Computed values

1. PdBe₄ (space group I4/m, No. 87): r²SCAN volume of the conventional unit cell (Z = 2) 93.60 Å³, volume per atom 9.360 Å³